Calculated properties

| Formula | Symmetry | System | Method | Remark | ΔEf [eV] |
|---|---|---|---|---|---|
| YMoC2 | Pnma | neutral missing C atom (VC), 4c site (0.16, 0.25, 0.75), under C-rich conditions | r2SCAN meta-GGA | - | -0.47 |
| KInO2 | R-3m | neutral missing K atom (VK), supercell size: 28 atoms, reference: pure elements | r2SCAN meta-GGA | - | 3.74 |
| ZrCoSi | Pnma | neutral missing Si atom (VSi), in the silicon-rich limit | r2SCAN meta-GGA | - | 4.09 |
| Ga8P2As3Sb3 | Pm | neutral As-on-Ga antisite defect (AsGa) (site 6 of 8), supercell size: 32 atoms, reference: pure elements | r²SCAN+SOC | doubtful: it includes the strain energy of another functional's geometry | 2.07 |
| MgCu3Zn9 | P-1 | neutral Mg-on-Zn antisite (14-fold site), 26-atom cell, from the pure elements | HSE06 hybrid DFT | doubtful: it includes the strain energy of another functional's geometry | 0.06 |
| RbBa3Sr4Ir4Ta4O24 | P-43m | neutral missing O atom (VO), in the oxygen-rich limit | r2SCAN meta-GGA | - | 4.40 |
| ZrV6Sn4 | C2/m | neutral Sn vacancy (12-fold site), 33-atom cell, from the pure elements | HSE06 hybrid DFT | doubtful: it includes the strain energy of another functional's geometry | 3.74 |
| Sr2Bi2O5 | P2_1/c | neutral missing O atom (VO) (site 2 of 3), supercell size: 36 atoms, reference: pure elements | r²SCAN+D3(BJ) | doubtful: it includes the strain energy of another functional's geometry | 3.74 |
| Ag8Cu | P-3m1 | neutral missing Cu atom (VCu), Ag-rich limit, 36-atom supercell | optPBE-vdW | doubtful: it includes the strain energy of another functional's geometry | 0.89 |
| Ti5InGa2 | I4/mcm | neutral In-on-Ti antisite defect (InTi) (11-fold site), supercell size: 32 atoms, reference: pure elements | HSE06 hybrid DFT | doubtful: it includes the strain energy of another functional's geometry | 0.23 |
| Ge8S3Se5 | P1 | neutral Ge interstitial, 32-atom cell, from the pure elements | MACE-MPA-0 (machine-learned potential) | doubtful: it includes the strain energy of another functional's geometry | 1.90 |
| Mg7Zn | P3m1 | neutral Mg-on-Zn antisite defect (MgZn), Mg-rich limit, 72-atom supercell | r2SCAN meta-GGA | - | 0.00 |